DFT results

When In(NO3)3 in Cc is calculated with DFT (r2SCAN), the maximum energy harvesting figure of merit is 1.0 GPa. We ran DFT (r2SCAN) on Sr₂Cu₃Si₅ in Ibam and found that its zz component of the Sr electric-field-gradient tensor in its principal axis system is 2.66 ×10²¹ V/m², its Sr-site field-gradient asymmetry parameter is 0.36, its magnitude of e²qQ/h at the Sr site is 19.6 MHz and its position of the highest-frequency peak in the strontium NQR spectrum is 3.24 MHz. We ran r2SCAN+rVV10 on KPaAs2 in R-3m and found that its ΔE_hull is 0.0 meV atom⁻¹, its E_coh is 4.47 eV atom⁻¹, its density ρ is 5.92 g/cc and its SOC-corrected formation energy is -1.016 eV atom⁻¹. When Cr(N₂H₅)₂(SO₄)₂ in P1̄ is calculated with r2SCAN+rVV10, the F_vib(50 K) is 196 meV atom⁻¹, the F_vib(100 K) is 195 meV atom⁻¹, the F_vib(200 K) is 189 meV atom⁻¹, the F_vib(298 K) is 179 meV atom⁻¹, the F_vib(600 K) is 127 meV atom⁻¹ and the F_vib(1000 K) is 19 meV atom⁻¹. We ran DFT (r2SCAN) on NdSeF in P4/nmm and found that its n(Nd 5d) per atom summed over filled states is 1.5, its mean energy of the filled neodymium 5d states measured from the valence band edge is -3.42 eV, its n(Se 4p) per atom summed over filled states is 4.7, its mean energy of the filled selenium 4p states measured from the valence band edge is -1.78 eV, its n(F 2p) per atom summed over filled states is 5.6 and its mean energy of the filled fluorine 2p states measured from the valence band edge is -6.03 eV. We ran r2SCAN with HSE06 band edges on the silver self-interstitial (Agᵢ) in Ag₃NSeO₃ in R3c (in equilibrium with the competing phases the host would decompose into) and found that its defect formation energy of the 0 charge state for EF at the valence band edge is 1.88 eV. We ran rVV10 on Ti₂PtS₆ in C2/m (at 6 gigapascals) and found that its V/N is 18.1 Å³/atom. When Mn₃CuAl₄ in P4/mmm is calculated with DFT (r2SCAN), the Bader partial charge averaged over Mn sites is -0.52 e, the Bader partial charge averaged over Cu sites is -1.36 e and the Bader partial charge averaged over Al sites is 0.73 e.